Simulation summary

UAuCsTe₃ in Cmcm; r²SCAN+rVV10 shifted to the HSE06 gap; calculated onset above band gap: 0.36 eV; direct absorption at 589 nm: 6.7 per μm; efficiency of an ideal solar cell 0.5 μm thick by direct absorption: 22.0 %
KGeWO5 in C2/c; r²SCAN+U shifted to the HSE06 gap; calculated onset above band gap: 0.30 eV; onset of direct absorption at 10 per μm: 1.74 eV; efficiency of an ideal solar cell 0.5 μm thick by direct absorption: 22.9 %
Tl₃BS₄ in C2; r²SCAN shifted to the HSE06 gap with spin–orbit coupling; calculated onset above band gap: 0.25 eV; onset of direct absorption at 10 per μm: 2.20 eV; direct absorption at 589 nm: 5.2 per μm; efficiency of an ideal solar cell 0.5 μm thick by direct absorption: 18.9 %
Pb2MgTeO8 in Cmmm; r²SCAN shifted to the HSE06 gap; calculated onset above band gap: 0.56 eV; onset of direct absorption at 10 per μm: 3.23 eV; direct absorption at 589 nm: 1.7 per μm; efficiency of an ideal solar cell 0.5 μm thick by direct absorption: 15.1 %